Calculated properties

LiAgNiF4 (Imma) was studied in r2SCAN+U, where its EFG Vzz (Ni) equals -1.93 ×10²¹ V/m², its asymmetry parameter of the electric field gradient at Ni equals 0.25, its Ni quadrupolar coupling constant CQ (absolute value) equals 7.54 MHz and its highest ν_NQR(Ni) equals 3.81 MHz. chalcopyrite ZnGeAs2 (temperature: 300) was studied in Boltzmann equation in r2SCAN+rVV10, where its isotropically averaged lattice contribution to the thermal conductivity at 300 K (vdW-corrected r2SCAN) equals 20.6 W/mK, its 300 K lattice thermal conductivity (LTC) in the lowest-κ direction from r2SCAN Boltzmann transport calculations equals 20.27 W/mK, its max-to-min anisotropy ratio of the phonon thermal conductivity at 300 K from r²SCAN BTE calculations equals 1.05, its mean relative spectral width of the phonon modes at 300 K from Boltzmann transport theory at the r²SCAN level equals 0.74 % and its Wigner coherence term as a fraction of the total lattice thermal conductivity at 300 K (r2SCAN, Boltzmann transport) equals 1.10 %. Experiment gives it a thermal conductivity of 0.114 W/(cm K) (chalcopyrite). Ag7SeS2F2 (Imm2) was studied in r2SCAN, where its E_f equals -0.41 eV per atom. tetragonal CuInS2 (103) covered by tetragonal CuGaSe2 (103), fit 3 was studied in HSE06 (remark: not checked against measurements), where its barrier height for holes going from the film to the substrate equals 0.21 eV and its barrier height for electrons going from the substrate to the film equals 0.39 eV.